| formula | method | random phase approximation (RPA) energy difference, ZrBeSi prototype minus this structure [meV per atom] |
|---|---|---|
| half-Heusler YNiSb | the RPA on a second structure type (on r²SCAN's orbitals) | 95 |